DFT results

Within DFT (r2SCAN), NiPt [P1, #1] is found to have a Ni 3d partial density of states at the Fermi level per eV per Ni atom of 0.95 and a Pt 5d partial density of states at the Fermi level per eV per Pt atom of 0.57.
Within DFT (r2SCAN), rhodium(III) fluoride [R-3c, #167] is found to have a gravimetric heat capacity at constant volume (298 K) of 0.491 J/g·K.
Within DFT (r2SCAN), Sr2Ir4ZnGe3 [P-4m2] is found to have a resistivity × MFP, worst axis of 31.1 ×10⁻¹⁶ Ω m².
stishovite (silicon dioxide) [P42/mnm, #136] was studied in MACE-MPA-0 (machine-learned potential), where its bulk modulus equals 281 GPa. Measurements on SiO2 (P42/mnm) find a bulk modulus of 316 GPa (stishovite, adiabatic).